According to revPBE, BaAl₂Te₄ in I422, No. 97 has a volume of the unit cell (Z = 2) of 532.5 Å³.

According to GFN1-xTB (tight binding), ZrSnPt3Se10 in P3m1 (remark: doubtful: it relaxed to a cell whose proportions differ from the given one's by over 8%) has a conventional cell volume of 300.2 Å³ and a number of atoms in the cell of 15.

At the r2SCAN meta-GGA level, TiAu₂ in I4/mmm, No. 139 shows a volume of the conventional unit cell (Z = 2) of 101.4 Å³ and a volume per atom of 16.90 Å³.

According to DFT (PBEsol), orthorhombic CaTiO₃ in Pnma, No. 62 has a volume of the conventional unit cell of 221.1 Å³ and a number of atoms in the cell of 20.

At the r2SCAN meta-GGA level, Hf₃V₇MnAl in P3m1, No. 156 shows a volume of the conventional unit cell (12 atoms) of 195.0 Å³.

According to revTPSS, T′-Nd₂CuO₄ in I4/mmm, No. 139 has a conventional cell volume of 190.3 Å³ and a number of atoms in the cell of 14.

According to r2SCAN meta-GGA, Au₄Cd₂Sn₃BiSb₂ in I-42m, No. 121 has a cell volume V (24 atoms) of 603.9 Å³.

According to DFT (PBEsol), InSbO4 in P21/c has a cell volume V (Z = 2) of 147.7 Å³.

According to optB88-vdW, LuCuCd in P63/mmc has a unit cell volume of 119.8 Å³ and a number of atoms in the cell of 6.

According to DFT (PBEsol), Sn₂Si₃CGe₄ in R3m, No. 160 has a volume of the unit cell (hexagonal axes, Z = 3) of 646.1 Å³.

At the r2SCAN+D3(BJ) level, CsNaSe in F-43m, No. 216 shows a volume of the conventional unit cell of 475.2 Å³, a number of atoms in the cell of 12 and a volume per atom of 39.60 Å³.

At the r2SCAN meta-GGA level, NbGe₅ in I4/mcm, No. 140 shows a unit-cell volume (Z = 4) of 451.9 Å³ and a volume per atom of 18.83 Å³.

At the r2SCAN+rVV10 level, CuBe₂GaTe₄ in I-4, No. 82 shows a unit-cell volume (16 atoms) of 392.0 Å³.

At the DFT (PBEsol) level, Mg₂Al₅ in I4/mmm, No. 139 shows a unit-cell volume (14 atoms) of 247.9 Å³.

At the rigid-ion Morse (force field) level, ordered Mg₀.₂₅Zn₀.₇₅O in P2₁/m, No. 11 shows a cell volume (16 atoms) of 146.7 Å³ and a volume per atom of 9.169 Å³.

At the r2SCAN meta-GGA level, InP in P42/mnm shows a unit-cell volume (8 atoms) of 216.9 Å³.

According to HSE06 hybrid DFT, YScO₃ in Imma, No. 74 has a conventional cell volume (20 atoms) of 249.2 Å³.

According to HSE06 hybrid DFT, InB₃N₃As in P3m1, No. 156 (remark: doubtful: it relaxed to a cell whose proportions differ from the given one's by over 8%) has a unit cell volume of 106.5 Å³ and a number of atoms in the cell of 8.

According to r2SCAN meta-GGA, KGaH4 in Pnma has a unit cell volume of 355.4 Å³ and a number of formula units Z of 4.

At the DFT (PBE) level, Mn₅Ni₈Sn₃ in R-3m, No. 166 shows a volume of the conventional unit cell (hexagonal axes) of 646.6 Å³ and a number of formula units Z of 3.

According to DFT (PBEsol), Ag₂Se in Cmcm, No. 63 has a volume of the conventional unit cell of 259.7 Å³, a number of formula units Z of 4 and a volume per atom of 21.64 Å³.

At the DFT (PBEsol) level, CuAgGe2N2O2 in Pm shows a unit cell volume of 111.2 Å³ and a number of formula units Z of 1.

According to HSE06 hybrid DFT, Sc₁₀Ag₈SnSi in I4/mmm, No. 139 has a cell volume V (40 atoms) of 809.6 Å³ and a volume per atom of 20.24 Å³.

According to DFT (PBEsol), K₂PbMoWO₈ in R3m, No. 160 has a unit cell volume (hexagonal axes, Z = 3) of 650.6 Å³ and a volume per atom of 16.68 Å³.

According to DFT-LDA, MoFe₂B₄ in Immm, No. 71 has a cell volume of 111.4 Å³ and a number of formula units Z of 2.

At the r2SCAN+rVV10 level, TlCeNiSe₃ in P2₁/m, No. 11 shows a unit-cell volume (12 atoms) of 334.1 Å³ and a volume per atom of 27.84 Å³.

According to r2SCAN meta-GGA, KLaCdO₃ in P2₁/m, No. 11 has a volume of the unit cell (Z = 2) of 193.0 Å³.

According to r2SCAN meta-GGA, Ni₂Cu in Immm, No. 71 has a unit cell volume of 64.76 Å³ and a number of atoms in the cell of 6.

At the DFT (PBEsol) level, cubic CeO₂ shows a unit cell volume (12 atoms) of 157.3 Å³ and a volume per atom of 13.11 Å³.

At the SevenNet-l3i5 (machine-learned potential) level, Ruddlesden–Popper Cs₂CdCl₄ in I4/mmm, No. 139 shows a unit cell volume of 496.6 Å³, a number of atoms in the cell of 14 and a volume per atom of 35.47 Å³.

According to DFT (PBE), NbZr₃O₈ in Pmm2, No. 25 has a unit cell volume (12 atoms) of 137.5 Å³ and a volume per atom of 11.45 Å³.

At the revPBE level, gray antimony (Sb) shows a unit cell volume (hexagonal axes, 6 atoms) of 197.5 Å³.